Calculated properties

Compound; Symmetry; Case; measured; Theory; Remark; Result
amorphous Sb34Ge5Se56S5; -; -; -; r2SCAN+rVV10; "a learned potential made the glass; this method failed its lab check; its conductivities tend to be low"; Allen–Feldman thermal conductivity κAF at T = 600 K 0.169 W m⁻¹ K⁻¹
ordered GaP0.25As0.75; Pm; neutral arsenic self-interstitial (As_i), 32-atom host supercell, chemical potentials taken from the elemental phases; -; LDA; doubtful: it includes the strain energy of another functional's geometry; E_f 3.59 eV
YMg3Rh; P21/m; -; -; r2SCAN; -; "CIE 1976 lightness 82; CIELAB a* 0.00; b* value 6; chroma C* 6"
ordered In0.75Ga0.25As; Amm2; -; -; PBEsol; -; ΔHf -0.14 eV/atom
CrRh12Pt3; P4/mmm; -; -; r2SCAN; -; average Cr spin magnetic moment within the atomic sphere 2.57 μ_B
Cu6TaNbSe8; F-43m; copper-on-niobium antisite defect (Cu_Nb), optimal growth conditions for forming the defect; -; r2SCAN with HSE06 band edges; -; "ΔEf(q = -1) with the Fermi energy at the VBM 2.15 eV; ΔEf(q = -2) with the Fermi energy at the VBM 4.13 eV; ΔEf(q = -3) with the Fermi energy at the VBM 6.84 eV"
SrHOI; P63mc; -2% biaxial strain in the (0001) plane; -; r2SCAN; -; relative change in the (0001) interplanar spacing 1.032 %
dilead silicate; Pnma; -; -; PBEsol; -; me* 0.87 m_0
Mo3Al5; Cmmm; -; -; BEEF-vdW; -; DOS near EF (about ±0.2 eV) 0.678 states/eV per atom
ThSiH; Cmcm; -; -; r2SCAN; -; "hyperbolic spectral bandwidth Δ(ħω) 0.00 eV; average interband dielectric loss factor ε″ over the 800–2500 nm band 29"
KNaCeCl6; Cm; -; -; MACE-MPA-0 (machine-learned potential); without LO-TO splitting; ω_max(Γ) 271 cm⁻¹
perovskite NdRhO3; Pnma; temp. 600 K; -; r2SCAN; -; "phonon frequency at 50% of cumulative κ_lat (grain size 100 nm) 82 cm⁻¹; phonon frequency at 90% of cumulative κ_lat (grain size 100 nm) 247 cm⁻¹"
AgZnIrF6; P-31c; -; -; r2SCAN; -; me* 0.53 m_0
Mn3GaC; Pm-3m; -; -; r2SCAN; -; "average Bader charge of Mn 0.72 e; average Bader charge of Ga -0.47 e; average Bader charge of C -1.70 e"
A-type diplutonium trioxide; -; -; density = 11.47 g/cm³ (β, theoretical (X-ray) density); r2SCAN+U; -; "energy above hull (E_hull) 45 meV atom⁻¹; density 11.77 g/cm3"
Rh2Si; Pnma; -; -; r2SCAN; -; worst-axis resistivity scaling figure of merit ρ0 × λ 16.1 ×10⁻¹⁶ Ω m²
La2Ir4AsP3; P-4m2; -; -; MS0; -; DOS near EF (about ±0.4 eV) 0.456 states/eV per atom
Y6InP2Se3; C2/m; -; -; r2SCAN; -; "plasma frequency 2.98 eV; Fermi-surface rms average of vF 5.29 ×10⁵ m/s; λ × ρ0 31.0 ×10⁻¹⁶ Ω m²; lowest Drude plasma frequency 2.65 eV; largest principal plasma frequency 3.13 eV; ρλ along the most favorable axis 28.4 ×10⁻¹⁶ Ω m²"
AlSn3Sb3; P3m1; -; -; r2SCAN+rVV10; -; "density 6.00 g/cm3; energy above the convex hull of competing phases 17 meV atom⁻¹; density of states at the Fermi level 0.30 per eV per atom"
amorphous Si-Ta-O (cation ratio Si:Ta = 93:7); -; -; -; r2SCAN; a learned potential made the glass; calculated electronic band gap taking tail states into account 4.868 eV
chalcopyrite lithium gallium diselenide; -; -; -; r2SCAN; -; ΔHf -1.06 eV/atom
Rb3TmY2Se6; C2/m; -; -; HSE06; 4f levels left out; calculated Eg^dir 3.29 eV
InMoO4(010); Cmmm; O-terminated, with InMoO2 beneath, from the bulk band edges; -; r2SCAN+U; -; conduction band minimum below the vacuum level 4.74 eV
Sm2O2(CN2); P-3m1; chlorine atom occupying an oxygen lattice site (Cl_O); -; HSE06; "further charges may be stable; 4f levels left out"; "(+1/0) donor level above the valence band 4.32 eV; (+1/0) donor level below the conduction band 0.73 eV; (0/−1) acceptor level above the valence band 4.58 eV; (0/−1) acceptor level below the conduction band 0.47 eV"
ordered CdTe0.75Se0.25; R3m; nitrogen atom occupying a selenium lattice site (N_Se); -; r2SCAN+rVV10 with HSE06 band edges; -; "(0/−1) acceptor level above the valence band 0.07 eV; (0/−1) acceptor level below the conduction band 1.12 eV"
δ-molybdenum mononitride; P63mc; -; -; r2SCAN; -; "molybdenum 4d occupation number per atom 4.5; EF-referenced center of mass of the occupied Mo 4d partial DOS -3.91 eV; nitrogen 2p occupation number per atom 4.1; EF-referenced center of mass of the occupied N 2p partial DOS -5.81 eV"
LaCuIn2; Cmcm; -; -; HSE06; -; calculated bandgap energy 0.00 eV
AlGeTe; R-3m; temp. 300 K; -; r2SCAN+rVV10; -; "κ_lat 19 W m⁻¹ K⁻¹; κ_lat without phonon-isotope scattering 22 W m⁻¹ K⁻¹; phonon thermal conductivity κph in grains of size 100 nm 8.5 W m⁻¹ K⁻¹; phononic thermal diffusivity 14 mm²/s; ρc_v 1.35 MJ/(m³ K); anharmonic linewidth/frequency (heat-capacity-weighted, %) 0.40"
K3NaOsO6; R-3c; -; -; r2SCAN; -; "nearest-neighbour Os–O distance 1.86 Å; nearest-neighbour Na–O distance 2.37 Å; nearest-neighbour K–O distance 2.73 Å"
BaMgZnGe2; I-4m2; -; -; r2SCAN; -; "nearest-neighbour spacing d(Ge–Ge) 2.61 Å; nearest-neighbour Mg–Ge distance 2.71 Å; nearest-neighbour Zn–Ge distance 2.71 Å; nearest-neighbour Ba–Ge distance 3.49 Å"
Pm-3m TlCl(100)/Cmcm Ta3N5(110); -; -; -; r2SCAN+rVV10 with HSE06 band edges; -; "ΔEv (TlCl relative to Ta3N5) 0.0983 eV; ΔEc (TlCl relative to Ta3N5) 0.129 eV"
KOH·H2O; P21/c; -; -; r2SCAN; -; me* 0.49 m_0